With DFT-HSE06, we obtain for Gd6WO12 (space group R-3, #148) a theoretical band gap of 4.36 eV.
With r2SCAN+rVV10 shifted to the HSE06 gap, we obtain for GaPoCl (space group Pnnm) a refractive index at 589 nm (along a) of 2.80, a refractive index at 589 nm (along b) of 2.66 and a refractive index at 589 nm (along c) of 3.36.
Calculations on LaHICl (space group P63mc, #186) with r2SCAN+rVV10 yield an isochoric specific heat at 298 K of 0.260 J/(g K).
With DFT-r2SCAN, we obtain for ZrTa2W3 (space group P4/mmm, #123) a density of 15.93 g/cm³, a mean distance to the nearest neighbour of 2.799 Å, a lattice constant a of 3.251 Å, a lattice constant c of 9.906 Å and a mean distance from the W site to its first shell of neighbours of 2.990 Å.
With r2SCAN+rVV10, we obtain for OsP2(101) [Pnnm]/CsCl(100) [Pm-3m] a work of separation of 0.672 J/m², a shortest distance across of 2.50 Å and an interface dipole of 0.517 eV.
With DFT-r2SCAN, we obtain for Tl2CdNp3O12 (space group C2/m, #12) a volume of 18.7 Å³ per atom.
Calculations on holes in B4 magnesium selenide with PBEsol on HSE06 bands + SOC (remark: The power factor isn't converged with the carriers' mesh of wavevectors) yield a density of states mass of all valleys at 300 K of 1.4 m_e, an effective density of states at 300 K of 4.1 ×10¹⁹ per cm³, a modelled Seebeck coefficient at 1e18 per cm3 at 300 K of 510 μV/K, a modelled highest power factor at 300 K of 4.4 μW/(cm K²), an electronic permittivity of 4.20 and a static permittivity of 6.8.
Calculations on Sb on Bi's site in Bi2CuSbO6 (space group P21/c) with r2SCAN with HSE06 band edges yield a transition level above valence band (+1/0) of 0.75 eV, a transition level below conduction band (+1/0) of 2.12 eV, a transition level above valence band (0/-2) of 2.08 eV and a transition level below conduction band (0/-2) of 0.79 eV.
With CCSD(T) on pairs of molecules (with Hartree-Fock, MP2 and D4 for the rest), we obtain for H3PO4 (space group R3) a lattice energy by CCSD(T) of 135 kJ/mol.
Calculations on Rh2TaSn (space group I4/mmm, #139) with DFT-r2SCAN (remark: the magnetic order is undecided) yield a net magnetic moment of 0.12 μB per atom.
With DFT-HSE06, we obtain for Sn on Sb's site in Ba2InSbSe5 (space group Cmc21) (remark: By its imaginary polar vibration the perfect crystal would distort at 0 K, and these numbers are for the undistorted form) a transition level above valence band (+1/-1) of 0.68 eV and a transition level below conduction band (+1/-1) of 0.80 eV.
With r2SCAN+rVV10 with HSE06 band edges, we obtain for Pm-3m AuZn(110) on P2/c GdTaO4(010) (remark: this method failed a lab check: a barrier's change between two metals on one substrate; 4f levels left out) an electron barrier of 1.16 eV and a hole barrier of 4.45 eV.
With DFT-HSE06, we obtain for Ca(H2PO4)2·H2O (space group P-1, #2) a theoretical layer band gap of 6.88 eV.
With DFT-r2SCAN, we obtain for Sr2ZnAsPO8 (space group R3m) a median energy of the optical transitions of 10.93 eV.
Calculations on BaSiO3 (space group R-3m) with DFT-r2SCAN yield an energy above hull of 256 meV/atom, a cohesive energy of 6.03 eV/atom and a density of 5.98 g/cm³. Measurements on BaSiO3 (orthorhombic, P212121) find a density of 4.399 g/cm³ (298 K).
With DFT-r2SCAN, we obtain for K4LiPu3O12 (space group Im-3m, #229) an effective density of valence states at 300 K of 1.9e+20 per cm³, a distance to the next valence band of its spin of 0.01 eV and a distance to the valence top of the other spin of 1.01 eV.